First-principles data

Y2RuRhGa intermetallic (Imm2) / r2SCAN meta-GGA / elastic shear modulus 36.1 GPa / E 98.2 GPa / Poisson's ratio 0.36 / crystallographic density D_x 7.53 g/cc / bulk modulus 116 GPa / universal anisotropy index A^U 1.3
ScRuRhIn intermetallic (Pmmm) / r2SCAN meta-GGA / elastic shear modulus 74.7 GPa / E 195 GPa / Poisson's ratio 0.31 / crystallographic density D_x 9.27 g/cc / bulk modulus 167 GPa / universal anisotropy index A^U 0.14
MgMn3Rh3P4 (P-6m2) / r2SCAN meta-GGA / elastic shear modulus 72.8 GPa / E 186 GPa / Poisson's ratio 0.28 / crystallographic density D_x 6.80 g/cc / bulk modulus 141 GPa / universal anisotropy index A^U 0.13
AlCaAsO (P6_3mc) / r2SCAN meta-GGA / elastic shear modulus 46.1 GPa / E 115 GPa / Poisson's ratio 0.24 / crystallographic density D_x 3.54 g/cc / bulk modulus 73.5 GPa / universal anisotropy index A^U 0.06
ZrBa2OSe3 (Immm) / r2SCAN+rVV10 / elastic shear modulus 31.3 GPa / E 81.2 GPa / Poisson's ratio 0.30 / crystallographic density D_x 5.52 g/cc / bulk modulus 66.4 GPa / universal anisotropy index A^U 2.9
mercury cadmium selenide HgCdSe2 (Pmn2_1) / r2SCAN+rVV10 / elastic shear modulus 13.0 GPa / E 36.2 GPa / Poisson's ratio 0.39 / crystallographic density D_x 6.81 g/cc / bulk modulus 53.3 GPa / universal anisotropy index A^U 0.29
calcium osmium boride CaOs3B2 (P6/mmm) / r2SCAN meta-GGA / elastic shear modulus 95 GPa / E 254 GPa
Ti3Nb2Mo2 (C2/m) / r2SCAN meta-GGA / elastic shear modulus 36.0 GPa / E 101 GPa / Poisson's ratio 0.40 / crystallographic density D_x 7.40 g/cc / bulk modulus 162 GPa / universal anisotropy index A^U 4.7